DFT results

| Formula | Space group | Method | Formation energy from the elements [eV/atom] |
|---|---|---|---|
| VW3 | P4/mmm | GGA-PBEsol | -0.08 |
| Mg2AlB6 | Pbam | r2SCAN meta-GGA | -0.17 |